LaPtGe in I41md by r2SCAN → DOS at E_F with SOC 0.55 per eV per atom
Cu2ZnSiTe2S2 in #42 by r2SCAN → single-crystal elastic constant C11 106 GPa, single-crystal elastic constant C12 28.7 GPa, single-crystal elastic constant C13 54.4 GPa, single-crystal elastic constant C22 131 GPa, single-crystal elastic constant C23 51.6 GPa, single-crystal elastic constant C33 94.6 GPa
ordered W0.75Mo0.25 in #65, with the lattice vectors of W3Cr by r2SCAN → lowest zone-centre optic mode frequency (negative when imaginary) 110.8 cm-1
LaZn2Ga4 in #65 by r2SCAN → bare plasma frequency ω_pl 6.09 eV, rms Fermi velocity ⟨v_F²⟩^(1/2) 8.78 ×10⁵ m/s, interconnect figure of merit ρλ 12.9 ×10⁻¹⁶ Ω m², smallest principal plasma frequency 3.71 eV, max. plasma freq. 7.14 eV, ρλ product along the best axis 10.3 ×10⁻¹⁶ Ω m²